Crystal & Space group & Functional & ρλ along the worst axis [×10⁻¹⁶ Ω m²] & Spin polarization P of the electric current [%] \\
\hline
Nb1 Ta2 Ti8 & C2/m & r²SCAN & 14.8 & -3 \\